Computed values

With PBE, we obtain for MoAl2 [#139] a conventional cell volume of 92.85 Å³, a number of atoms in the cell of 6 and a volume per atom of 15.48 Å³.